Pd3Pt5 in I4/mmm; PBEsol; volume of the unit cell 236.5 Å³; number of atoms in the cell 16
CdLaMg5Y in P4/mmm; SevenNet-0 (machine-learned potential); volume of the unit cell (8 atoms) 198.5 Å³